Calculated properties

In experiments on Sr3Al2O6 (Pa-3), the formation enthalpy is -3544.7 kJ/mol (298 K). r2SCAN gives Sr3Al2O6 (R3) an enthalpy of formation of -3.19 eV/atom.

r2SCAN gives Ba2Au3Ga (Pmm2) a frequency of the lowest Γ-point optical mode (negative values denote imaginary frequencies) of 47.44 cm⁻¹.